Computed values

Within r2SCAN, Mo2Ti2V in #166 (remark: the magnetic order is undecided) is found to have a magnetic moment of 0.62 μB/formula unit.
Ge4Rh3 in #88 was studied in LDA, where its magnetic moment equals 0.00 μB/formula unit.
Cr2NiPdPt4 in #139 was studied in PBEsol (remark: another spin order may be lower), where its magnetic moment equals 4.80 μB/formula unit.
Within r2SCAN, BiTi63 in #42 is found to have a magnetic moment of 0.00 μB/formula unit.
CoFeSnV in #216 was studied in r2SCAN (remark: doubtful), where its magnetic moment equals 2.10 μB/formula unit.
Cu2MnS2 in #5 was studied in r2SCAN, where its magnetic moment equals 0.00 μB/formula unit.
Sr2Ge2Si in Cmcm was studied in r2SCAN, where its magnetic moment equals 0.00 μB/formula unit.
Within r2SCAN, BaCsH6Rh in #216 is found to have a magnetic moment of 0.00 μB/formula unit.
Fe2O3 in P1 was studied in r2SCAN+U, where its magnetic moment equals 4.37 μB/formula unit.
K2MgZnF6 in Fm-3m was studied in r2SCAN, where its magnetic moment equals 0.00 μB/formula unit.
Within PBE+U, Ni3O8Sr2Y in #123 (remark: another spin order may be lower) is found to have a magnetic moment of 3.00 μB/formula unit.
CaNi2Si in P63/mmc was studied in r2SCAN+rVV10, where its magnetic moment equals 0.00 μB/formula unit.